Simulation summary

Q: What does r²SCAN+U give for EuPuF6 (space group R-3m)?
A: The energy above the convex hull is 121 meV/atom, the N(EF) is 1.02 per eV per atom, the unenhanced Sommerfeld coefficient γ is 19.20 mJ/(mol K²) and the density is 4.53 g/cm3.